Simulation summary

CoPtRh2O6 (space group R3)
functional: r²SCAN+U
bulk modulus B0: 228 GPa

Ni6LaP2 (space group Cmcm, #63)
functional: r2SCAN
maximum local magnetic moment: 0.59 Bohr magnetons
saturation magnetic polarisation Js: 0.00 T
magnitude of the spin polarisation of the Fermi-level density of states: 0.0 %
magnetic energy difference ΔE = E_other − EFM (lowest-energy other order): -12 meV per magnetic atom